CsCu2Sc3Te6 (C2/m), holes
functional: HSE06 + spin-orbit coupling
Seebeck coefficient S at T = 600 K and doping concentration 1e+18 cm⁻³: 357 μV K⁻¹
Seebeck coefficient S at T = 600 K and doping concentration 1e+19 cm⁻³: 249 μV K⁻¹
Seebeck coefficient S at T = 600 K and doping concentration 1e+20 cm⁻³: 98 μV K⁻¹

BaSe2S (P-421m), holes in the valence band
functional: HSE06 + spin-orbit coupling
Seebeck coefficient S at T = 600 K and doping concentration 1e+18 cm⁻³: 768 μV K⁻¹
Seebeck coefficient S at T = 600 K and doping concentration 1e+19 cm⁻³: 570 μV K⁻¹
Seebeck coefficient S at T = 600 K and doping concentration 1e+20 cm⁻³: 377 μV K⁻¹
Seebeck coefficient S at T = 600 K and doping concentration 1e+21 cm⁻³: 200 μV K⁻¹

La2P3N7 (C2/c), electrons in the conduction band
functional: r²SCAN + spin-orbit coupling
Seebeck coefficient S at T = 600 K and doping concentration 1e+18 cm⁻³: -724 μV K⁻¹
Seebeck coefficient S at T = 600 K and doping concentration 1e+19 cm⁻³: -526 μV K⁻¹
Seebeck coefficient S at T = 600 K and doping concentration 1e+20 cm⁻³: -331 μV K⁻¹
Seebeck coefficient S at T = 600 K and doping concentration 1e+21 cm⁻³: -156 μV K⁻¹

B2 strontium sulphide, electrons in the conduction band
functional: r²SCAN + spin-orbit coupling
Seebeck coefficient S at T = 600 K and doping concentration 1e+18 cm⁻³: -572 μV K⁻¹
Seebeck coefficient S at T = 600 K and doping concentration 1e+19 cm⁻³: -375 μV K⁻¹
Seebeck coefficient S at T = 600 K and doping concentration 1e+20 cm⁻³: -193 μV K⁻¹
Seebeck coefficient S at T = 600 K and doping concentration 1e+21 cm⁻³: -81 μV K⁻¹